Calculated properties

Electrons in Cd(OH)Cl (P63mc) was studied in HSE06 + spin-orbit coupling, where its absolute Seebeck coefficient S(T = 300 K) at doping level N = 1e+18 cm⁻³ equals -350 μV/K, its absolute Seebeck coefficient S(T = 300 K) at doping level N = 1e+19 cm⁻³ equals -166 μV/K and its absolute Seebeck coefficient S(T = 300 K) at doping level N = 1e+20 cm⁻³ equals -45 μV/K.
Holes in LiInGeO4 (Pnma) was studied in r²SCAN + spin-orbit coupling, where its absolute Seebeck coefficient S(T = 300 K) at doping level N = 1e+18 cm⁻³ equals 674 μV/K, its absolute Seebeck coefficient S(T = 300 K) at doping level N = 1e+19 cm⁻³ equals 476 μV/K, its absolute Seebeck coefficient S(T = 300 K) at doping level N = 1e+20 cm⁻³ equals 282 μV/K and its absolute Seebeck coefficient S(T = 300 K) at doping level N = 1e+21 cm⁻³ equals 113 μV/K.
Within r²SCAN + spin-orbit coupling, electrons in LaTiTaO6 (C2) (remark: The electrons are so heavy that they may hop rather than move in bands, which the calculation assumes) is found to have an absolute Seebeck coefficient S(T = 300 K) at doping level N = 1e+18 cm⁻³ of -740 μV/K, an absolute Seebeck coefficient S(T = 300 K) at doping level N = 1e+19 cm⁻³ of -541 μV/K, an absolute Seebeck coefficient S(T = 300 K) at doping level N = 1e+20 cm⁻³ of -344 μV/K and an absolute Seebeck coefficient S(T = 300 K) at doping level N = 1e+21 cm⁻³ of -154 μV/K.
Within r²SCAN + spin-orbit coupling, holes in PtSe4 (P21/c) (remark: The undoped crystal's own electrons and holes change the coefficient by 10 μV/K or more up to 10²¹ per cm³ at 300 K, up to 10²¹ at 600 K and up to 10²¹ at 900 K, and the second set's often at heavier doping and lower temperature too. Those values, of which some even have their sign reversed, hang on the overlap, and on giving electrons and holes the same relaxation time. r2SCAN can close a real gap. HSE06 gives these bands no gap) is found to have an absolute Seebeck coefficient S(T = 300 K) at doping level N = 1e+18 cm⁻³ of -11 μV/K, an absolute Seebeck coefficient S(T = 300 K) at doping level N = 1e+19 cm⁻³ of -10 μV/K, an absolute Seebeck coefficient S(T = 300 K) at doping level N = 1e+20 cm⁻³ of -8 μV/K and an absolute Seebeck coefficient S(T = 300 K) at doping level N = 1e+21 cm⁻³ of 12 μV/K.
Electrons in HP-Bi2O3 (P31c) was studied in HSE06 + spin-orbit coupling, where its absolute Seebeck coefficient S(T = 300 K) at doping level N = 1e+18 cm⁻³ equals -363 μV/K, its absolute Seebeck coefficient S(T = 300 K) at doping level N = 1e+19 cm⁻³ equals -176 μV/K and its absolute Seebeck coefficient S(T = 300 K) at doping level N = 1e+20 cm⁻³ equals -50 μV/K.
Within HSE06 + spin-orbit coupling, electrons in cadmium thiogallate (CdGa2S4) is found to have an absolute Seebeck coefficient S(T = 300 K) at doping level N = 1e+18 cm⁻³ of -309 μV/K, an absolute Seebeck coefficient S(T = 300 K) at doping level N = 1e+19 cm⁻³ of -133 μV/K and an absolute Seebeck coefficient S(T = 300 K) at doping level N = 1e+20 cm⁻³ of -35 μV/K.
Within r²SCAN + spin-orbit coupling, electrons in Cs2H6TeO6Cl2 (P21/c, monoclinic) is found to have an absolute Seebeck coefficient S(T = 300 K) at doping level N = 1e+18 cm⁻³ of -475 μV/K, an absolute Seebeck coefficient S(T = 300 K) at doping level N = 1e+19 cm⁻³ of -281 μV/K and an absolute Seebeck coefficient S(T = 300 K) at doping level N = 1e+20 cm⁻³ of -114 μV/K.
Holes in Sr2TiSnO6 (C2/m, monoclinic) was studied in HSE06 + spin-orbit coupling, where its absolute Seebeck coefficient S(T = 300 K) at doping level N = 1e+18 cm⁻³ equals 687 μV/K, its absolute Seebeck coefficient S(T = 300 K) at doping level N = 1e+19 cm⁻³ equals 489 μV/K, its absolute Seebeck coefficient S(T = 300 K) at doping level N = 1e+20 cm⁻³ equals 294 μV/K and its absolute Seebeck coefficient S(T = 300 K) at doping level N = 1e+21 cm⁻³ equals 130 μV/K.